Computed values

compound & space group & functional & result \\
\hline
Ti$_3$NbN$_4$ & Pm$\bar{3}$m & r²SCAN & cell volume (Z = 1) 78.72 Å³ \\
RbIn$_4$ & I4/mmm & r²SCAN & cell volume (10 atoms) 310.7 Å³ \\
Zr$_2$GeSiO$_8$ & Pm & SevenNet-0 (machine-learned potential) & cell volume 132.0 Å³; number of formula units Z 1 \\
Y$_3$Ga$_4$Se & R$\bar{3}$m & r²SCAN & cell volume (hexagonal axes) 519.6 Å³; number of formula units Z 3 \\
Ta4Pd & Fmmm & GGA-PBEsol & cell volume (20 atoms) 339.5 Å³ \\
Pt2AgCuAl4 & Pmm2 & GGA-PBEsol & cell volume 117.2 Å³; number of formula units Z 1 \\
TiTa$_5$W$_6$ & Immm & EAM (force field) & cell volume (24 atoms) 401.8 Å³; volume per atom 16.74 Å³ \\
ZnSnO$_2$ & Pmmn & SevenNet-0 (machine-learned potential) & cell volume 118.4 Å³; number of atoms in the cell 8 \\
ReB$_3$ & R$\bar{3}$m & HSE06 & cell volume (hexagonal axes, Z = 6) 215.3 Å³ \\
NiIrSi & Pnma & r²SCAN & cell volume 146.0 Å³; number of formula units Z 4 \\
AcMg2VN4 & Pmn21 & r²SCAN & cell volume 231.0 Å³; number of atoms in the cell 16 \\
MgTe & Pm$\bar{3}$n & r2SCAN+rVV10 & cell volume (12 atoms) 497.5 Å³; volume per atom 41.46 Å³ \\
GaAl$_3$InBP$_6$ & Cm & r²SCAN & cell volume (Z = 2) 472.2 Å³ \\
PbHg$_4$S$_4$Se & R3m & GGA-PBEsol & cell volume (hexagonal axes) 824.6 Å³; number of formula units Z 3 \\
Pb4SnS5 & R-3m & GGA-PBEsol & cell volume (hexagonal axes) 758.5 Å³; number of formula units Z 3 \\
MgAgZn2 & I-4m2 & r²SCAN & cell volume 128.4 Å³; number of formula units Z 2 \\
Co$_2$NiRuSi$_8$ & P4/mmm & GGA-PBE & cell volume (Z = 1) 162.3 Å³ \\
alpha-Ga$_4$GeO$_8$ & C2/m & LDA & cell volume (Z = 2) 278.7 Å³; volume per atom 10.72 Å³ \\
NbRuCo & P6$_3$/mmc & AM05 & cell volume 80.58 Å³; number of atoms in the cell 6 \\
MgSnSi$_2$O$_6$ & C2/c & GGA-PBEsol & cell volume (Z = 4) 530.9 Å³; volume per atom 13.27 Å³ \\
HgCr$_2$O$_4$ & Fd$\bar{3}$m & r²SCAN & cell volume 656.3 Å³; number of atoms in the cell 56 \\
Ge$_5$OSe$_4$ & P6$_3$/mmc & r2SCAN+rVV10 & cell volume 471.2 Å³; number of formula units Z 2; volume per atom 23.56 Å³ \\
Mg$_2$TeO$_5$ & Cmcm & r²SCAN & cell volume (32 atoms) 387.2 Å³ \\
C$_{19}$H$_{20}$INO$_3$ & P1 & r2SCAN+rVV10 & cell volume 427.7 Å³; number of formula units Z 1 \\